First-principles data

Cs2HgCl4 (Ama2) by r2SCAN+rVV10 → unit cell volume (Z = 4) 1006 Å³
rhombohedral KNaSrCaI$_{6}$ (R3, rhombohedral) by r2SCAN → conventional cell volume (hexagonal axes) 1317 Å³, number of formula units Z 3, volume per atom 43.90 Å³
La2CP3 (Imm2) by MS0 → conventional cell volume (Z = 2) 250.2 Å³
hexagonal rubidium nickel chloride (P6$_{3}$/mmc, hexagonal) by r2SCAN → unit cell volume 248.3 Å³, number of atoms in the cell 10, volume per atom 24.83 Å³
tetragonal LiZn$_{2}$ScO$_{4}$ (I$\bar{4}$2m, tetragonal) by PBEsol → volume of the unit cell (Z = 2) 190.6 Å³
InGa5NPSb4 (Pmm2) by PBEsol → unit cell volume 291.6 Å³, number of atoms in the cell 12, volume per atom 24.30 Å³
ScGe2SbSe5 (P3m1) by rev-vdW-DF2 → cell volume 217.1 Å³, number of formula units Z 1
orthorhombic In$_{2}$Ga$_{3}$AlSb$_{6}$ (Pmm2, orthorhombic) by r2SCAN → unit cell volume (Z = 1) 371.8 Å³
orthorhombic Ba$_{2}$PdO$_{3}$ (Immm, orthorhombic) by r2SCAN+rVV10 → unit cell volume 207.0 Å³, number of atoms in the cell 12, volume per atom 17.25 Å³
BaIr3ZnAl4 (Cmcm) by PBEsol → unit cell volume 658.8 Å³, number of formula units Z 4, volume per atom 18.30 Å³
cubic La$_{21}$Mn$_{8}$C$_{12}$Bi$_{7}$ (Fm$\bar{3}$m, cubic) by r2SCAN → unit cell volume (Z = 4) 4704 Å³, volume per atom 24.50 Å³
theta-copper dialuminide (I4/mcm, tetragonal) by PBEsol → unit cell volume 173.4 Å³, number of atoms in the cell 12, volume per atom 14.45 Å³